Calculated properties

formula & symmetry & theory & result \\
\hline
TiTaC2 & P4/mmm & r2SCAN & ħω_p,a 6.4 eV; c-axis plasma frequency 6.4 eV \\
Ca2Pt3ZnSi4 & P-4m2 & r2SCAN & plasma frequency 5.3 eV; rms Fermi velocity 0.72 ×10⁶ m/s; N(E_F) for both spins 0.36 per eV per atom; electron-phonon interaction constant λ_el-ph 0.56; λ_tr 0.58; energy below which phonons contribute 50% of the transport coupling constant λ_tr 10 meV \\
ZrCu2P2 & P-3m1 & r2SCAN & plasma frequency 2.7 eV; rms Fermi velocity 0.63 ×10⁶ m/s; logarithmic moment ω_ln of the Eliashberg function 21 meV; α²F(ω)/ω-weighted RMS phonon energy 27 meV; product λ⟨ω²⟩ of electron-phonon coupling strength and mean-square phonon energy 94 meV²; λ-weighted median phonon energy 18 meV \\
LaMg2Sb2 & P-3m1 & PBEsol+SOC & ħω_p,a 3.9 eV; c-axis plasma frequency 1.1 eV \\
L21 Cu2MnAl & - & PBEsol & majority-spin plasma energy 5.9 eV; majority-spin density of states at the Fermi level 0.17 per eV per atom; majority-spin electron–phonon coupling constant λ 0.23; electron–phonon transport coupling constant λ_tr for majority-spin carriers 0.25; ħω_p (minority spin) 3.0 eV; Fermi-level DOS of minority-spin electrons 0.16 per eV per atom \\
W2C & P-31m & PBEsol+SOC & plasma frequency 4.5 eV; rms Fermi velocity 0.41 ×10⁶ m/s; N(E_F) for both spins 0.57 per eV per atom; electron-phonon interaction constant λ_el-ph 0.93; λ_tr 0.91; energy below which phonons contribute 50% of the transport coupling constant λ_tr 15 meV \\
Ba2PdPtIn4 & Amm2 & PBEsol+SOC & ħω_p,a 3.7 eV; Drude plasma frequency along b 3.6 eV; c-axis plasma frequency 3.8 eV \\
PtAuAl4 & P4/mmm & r2SCAN & plasma frequency 7.7 eV; rms Fermi velocity 1.09 ×10⁶ m/s; N(E_F) for both spins 0.34 per eV per atom; electron-phonon interaction constant λ_el-ph 0.39; λ_tr 0.37; energy below which phonons contribute 50% of the transport coupling constant λ_tr 26 meV \\
Ca2IrAl3 & P63/mmc & PBEsol+SOC & plasma frequency 3.0 eV; rms Fermi velocity 0.36 ×10⁶ m/s; N(E_F) for both spins 0.50 per eV per atom; electron-phonon interaction constant λ_el-ph 0.37; λ_tr 0.36; energy below which phonons contribute 50% of the transport coupling constant λ_tr 22 meV \\
Sc2AsTe & P63/mmc & r2SCAN & plasma frequency 3.3 eV; rms Fermi velocity 0.42 ×10⁶ m/s; N(E_F) for both spins 0.53 per eV per atom; electron-phonon interaction constant λ_el-ph 0.21; λ_tr 0.25; energy below which phonons contribute 50% of the transport coupling constant λ_tr 24 meV \\
Mn5Ga2Si & I4/mmm & PBEsol & majority-spin plasma energy 2.4 eV; majority-spin density of states at the Fermi level 0.17 per eV per atom; majority-spin electron–phonon coupling constant λ 0.19; electron–phonon transport coupling constant λ_tr for majority-spin carriers 0.20; ħω_p (minority spin) 2.5 eV; Fermi-level DOS of minority-spin electrons 0.40 per eV per atom \\
BaPt3Cu2 & P6/mmm & r2SCAN & ħω_p,a 3.6 eV; c-axis plasma frequency 3.5 eV \\